Calculated properties

Calculations on La5GeBi2 [Pnma, no. 62] with r²SCAN+rVV10 yield a unit cell volume (Z = 4) of 1048 Å³.
Calculations on Cu2PtRuO5 [P2/m, no. 10] with DFT-r2SCAN yield a volume of the conventional unit cell of 401.4 Å³ and a number of formula units Z of 4.
With SevenNet-0+D3(BJ) (machine-learned potential), we obtain for Al2Ga2PAs2Sb [P1, no. 1] a cell volume of 186.7 Å³ and a number of atoms in the cell of 8.
With rev-vdW-DF2, we obtain for Ge4SSe3 [Pm, no. 6] a cell volume V of 183.8 Å³ and a number of formula units Z of 1.
With DFT-HSE06, we obtain for R-Nb2O5 [C2/m] a unit-cell volume (Z = 2) of 194.6 Å³.
With DFT-PBEsol, we obtain for Co3NiTe4O4 [I4mm, no. 107] a volume of the conventional unit cell of 415.7 Å³ and a number of atoms in the cell of 24.
Calculations on rhombohedral CuFeO2 with r²SCAN+U yield a conventional cell volume (hexagonal axes) of 137.0 Å³ and a number of formula units Z of 3.
Calculations on SnSO3 [R-3, no. 148] with r²SCANh yield a cell volume V (hexagonal axes) of 593.1 Å³ and a number of formula units Z of 6.
Calculations on MnMoP2 [P-3m1] with PET-OMat-S (machine-learned potential) yield a cell volume (Z = 1) of 54.23 Å³.
With DFT-r2SCAN, we obtain for IrRh2Pt12 [I4/m, no. 87] a conventional cell volume (30 atoms) of 451.7 Å³ and a volume per atom of 15.06 Å³.
With r²SCAN+rVV10, we obtain for Ac2GeTe [R-3m, no. 166] a unit-cell volume (hexagonal axes, 12 atoms) of 437.6 Å³.
Calculations on DyOCl [R-3m, no. 166] with DFT-r2SCAN yield a conventional cell volume (hexagonal axes, Z = 6) of 356.9 Å³ and a volume per atom of 19.83 Å³.
With WC, we obtain for Sc2InN3 [I4/mmm, no. 139] a unit-cell volume of 141.6 Å³, a number of atoms in the cell of 12 and a volume per atom of 11.80 Å³.
With PET-OMat-S (machine-learned potential), we obtain for In3GaAlN5 [R3m, no. 160] a unit cell volume (hexagonal axes, 30 atoms) of 422.9 Å³.
Calculations on fcc Fe [Fm-3m, no. 225] with SevenNet-0 (machine-learned potential) yield a cell volume (4 atoms) of 42.67 Å³.
Calculations on Pa3Al [I4/mmm, no. 139] with DFT-r2SCAN yield a cell volume V (8 atoms) of 182.0 Å³.
With DFT-r2SCAN, we obtain for Cu24Al7Ge [Imm2, no. 44] a unit cell volume (64 atoms) of 773.1 Å³.
Calculations on Sc3CuIn2 [P4/mmm] with DFT-r2SCAN yield a unit cell volume of 123.4 Å³, a number of atoms in the cell of 6 and a volume per atom of 20.56 Å³.
Calculations on Ba2SrSnO [P4/mmm] with LAK yield a unit cell volume of 161.0 Å³ and a number of formula units Z of 1.
Calculations on zinc-blende AlAs [F-43m] with GFN1-xTB (tight binding) yield a unit-cell volume of 173.6 Å³ and a number of formula units Z of 4.
With DFT-PBEsol, we obtain for HfPbO4 [Pmmm, no. 47] a cell volume V of 158.4 Å³ and a number of atoms in the cell of 12.
With DFT-r2SCAN, we obtain for ScZr3O [Pm-3m] a conventional cell volume (5 atoms) of 94.20 Å³ and a volume per atom of 18.84 Å³.
With SG4, we obtain for LaNi3Zn2 [Cmmm, no. 65] a volume of the conventional unit cell of 179.7 Å³ and a number of atoms in the cell of 12.
Calculations on ScCu3 [P63/mmc, no. 194] with AM05 yield a conventional cell volume (Z = 2) of 111.5 Å³ and a volume per atom of 13.93 Å³.
Calculations on CaIn2GeO6 [R-3, no. 148] with DFT-HSE06 yield a unit cell volume (hexagonal axes, 30 atoms) of 398.4 Å³ and a volume per atom of 13.28 Å³.
With rSCAN, we obtain for hcp Cu a unit cell volume (2 atoms) of 22.98 Å³ and a volume per atom of 11.49 Å³.
Calculations on Ge5Si [P3m1] with DFT-PBE yield a unit cell volume (6 atoms) of 139.7 Å³.
Calculations on RbYbSb [P4/nmm, no. 129] with r²SCAN+rVV10 yield a volume of the conventional unit cell (6 atoms) of 236.2 Å³.
Calculations on NaTcCl6 [R-3] with r²SCAN+rVV10 yield a volume of the unit cell (hexagonal axes, 24 atoms) of 567.1 Å³.
Calculations on Ga2BiAs [I-42d, no. 122] with HSE06+D3 yield a conventional cell volume (16 atoms) of 413.1 Å³.
Calculations on halite (NaCl) with PBE+SOC yield a conventional cell volume of 186.6 Å³ and a number of atoms in the cell of 8.
Calculations on Nb3Ni [Pm-3n, no. 223] with DFT-PBE yield a cell volume V (8 atoms) of 131.8 Å³.